PET-OMat-S (machine-learned potential) run on RhRu2Ag in P3m1 finished: unit cell volume = 59.32 Å³, number of formula units Z = 1
PBEsol run on Mg2CdHgTe4 (magnesium cadmium mercury telluride) in I-4, tetragonal finished: unit cell volume = 542.1 Å³, number of formula units Z = 2
r²SCAN+rVV10 run on C6H10S2 in P21/c finished: unit cell volume = 752.2 Å³, number of atoms in the cell = 72, volume per atom = 10.45 Å³
r²SCAN+U+rVV10 run on Cu2WO4 in I-42d finished: unit cell volume = 365.4 Å³, number of formula units Z = 4